Computed values

Q: What does DFT-PBE give for In (space group Pm$\bar{3}$m) (remark: doubtful)?
A: The cell volume is 28.97 Å³, the number of atoms in the cell is 1 and the volume per atom is 28.97 Å³.

Q: What does DFT-PBE give for TiNbMo$_{2}$ intermetallic (space group P2/m)?
A: The cell volume (4 atoms) is 65.80 Å³.

Task: estimate the hybrid DFT (HSE06) result for LaCu$_{4}$ intermetallic (space group I4/mmm).
Answer: cell volume 173.9 Å³ and number of formula units Z 2

Q: What does r²SCAN+rVV10 give for the magnesium mercury cadmium telluride MgHg$_{2}$CdTe$_{4}$ (space group I$\bar{4}$2m)?
A: The cell volume (16 atoms) is 549.4 Å³ and the volume per atom is 34.34 Å³.

Q: What does r²SCAN+rVV10 give for RbTaNb2O8 (space group P1)?
A: The cell volume is 299.0 Å³ and the number of formula units Z is 2.

Task: estimate the DFT-PBEsol result for AlHg$_{2}$AgSe$_{2}$S$_{2}$ (space group P1).
Answer: cell volume (16 atoms) 395.4 Å³

Q: What does r²SCANh give for the barium bismuth oxide BaBi$_{2}$O$_{6}$ (space group P$\bar{3}$1m)?
A: The cell volume is 155.7 Å³ and the number of formula units Z is 1.

Q: What does PET-OMAD-S (machine-learned potential) give for the zirconium nickel antimonide Zr$_{3}$Ni$_{3}$Sb$_{4}$ (space group I$\bar{4}$3d)?
A: The cell volume (40 atoms) is 733.1 Å³.

Task: estimate the DFT-PBEsol result for SnPo (space group F$\bar{4}$3m).
Answer: cell volume 372.0 Å³ and number of formula units Z 4

Task: estimate the SevenNet-l3i5 (machine-learned potential) result for LiTi2O3 (space group P-3m1).
Answer: cell volume 56.93 Å³ and number of atoms in the cell 6

Task: estimate the rVV10 result for GeSbS3 (space group R3m).
Answer: cell volume (hexagonal axes) 340.9 Å³ and number of formula units Z 3

Q: What does DFT (r2SCAN) give for Zn$_{3}$HgSe$_{2}$Te$_{2}$ (space group Pmm2)?
A: The cell volume is 216.1 Å³ and the number of formula units Z is 1.

Q: What does DFT (r2SCAN) give for V$_{4}$SeS$_{3}$ (space group Pm)?
A: The cell volume is 113.1 Å³ and the number of formula units Z is 1.

Task: estimate the DFT (r2SCAN) result for SrTiO3 (space group P63/mmc).
Answer: cell volume (Z = 6) 370.0 Å³

Task: estimate the DFT-PBE result for the yttrium rhodium silicide YRh$_{2}$Si$_{2}$ (space group I4/mmm).
Answer: cell volume 164.7 Å³ and number of atoms in the cell 10

Q: What does vdW-DF3-opt2 give for Ca$_{2}$BaPSb (space group P4mm)?
A: The cell volume (5 atoms) is 185.4 Å³.

Q: What does PET-OMat-S (machine-learned potential) give for the strontium calcium tin telluride SrCaSn$_{2}$Te$_{4}$ (space group P2/m)?
A: The cell volume is 277.1 Å³, the number of formula units Z is 1 and the volume per atom is 34.63 Å³.

Task: estimate the DFT-PBEsol result for NiAu2Cu (space group Pmmm) (remark: doubtful: it relaxed to a cell whose proportions differ from the given one's by over 8%).
Answer: cell volume (Z = 1) 55.67 Å³

Q: What does DFT (r2SCAN) give for LaNiAl4Ge2 (space group R-3m)?
A: The cell volume (hexagonal axes, 24 atoms) is 467.7 Å³.

Task: estimate the DFT (r2SCAN) result for MgCo$_{3}$Rh$_{4}$ intermetallic (space group Im$\bar{3}$m).
Answer: cell volume (Z = 2) 213.1 Å³

Task: estimate the hybrid DFT (HSE06) result for the cadmium lead tin sulfide CdPb$_{3}$Sn$_{2}$S$_{6}$ (space group Pm).
Answer: cell volume (12 atoms) 309.4 Å³

Q: What does DFT (r2SCAN) give for Zr$_{3}$PS$_{4}$ (space group C2/m)?
A: The cell volume is 362.1 Å³, the number of atoms in the cell is 16 and the volume per atom is 22.63 Å³.

Q: What does hybrid DFT (HSE06) give for Zn$_{3}$Mg$_{3}$S$_{4}$Te$_{2}$ (space group P3m1)?
A: The cell volume (Z = 1) is 293.0 Å³.

Q: What does DFT (r2SCAN) give for cubic GeTe?
A: The cell volume (Z = 4) is 213.4 Å³.

Q: What does DFT (r2SCAN) give for BaAg2F8 (space group I-4)?
A: The cell volume is 684.6 Å³, the number of formula units Z is 4 and the volume per atom is 15.56 Å³.

Q: What does MACE-MPA-0 (machine-learned potential) give for VFe3 (space group Pm-3m)?
A: The cell volume is 44.46 Å³ and the number of atoms in the cell is 4.

Q: What does hybrid DFT (HSE06) give for Ag2SiP2 (space group I-42d)?
A: The cell volume (20 atoms) is 368.2 Å³.

Q: What does hybrid DFT (HSE06) give for TaRbTeO$_{6}$ (space group P$\bar{3}$1c)?
A: The cell volume is 307.6 Å³, the number of atoms in the cell is 18 and the volume per atom is 17.09 Å³.

Q: What does DFT-PBEsol give for the rubidium gold gallium hydride Rb$_{2}$AuGaH$_{6}$ (space group Fm$\bar{3}$m)?
A: The cell volume is 509.3 Å³, the number of atoms in the cell is 40 and the volume per atom is 12.73 Å³.

Task: estimate the PET-MAD-S 1.6 (machine-learned potential) result for Ir$_{7}$Cd intermetallic (space group Fm$\bar{3}$m).
Answer: cell volume 469.1 Å³ and number of atoms in the cell 32

Q: What does DFT-PBEsol give for the sodium gallium selenide NaGaSe$_{2}$ (space group P$\bar{3}$m1)?
A: The cell volume is 85.47 Å³, the number of atoms in the cell is 4 and the volume per atom is 21.37 Å³.

Task: estimate the PET-MAD-S 1.6 (machine-learned potential) result for VLaN$_{2}$F$_{2}$ (space group Imma).
Answer: cell volume 390.3 Å³, number of formula units Z 4 and volume per atom 16.26 Å³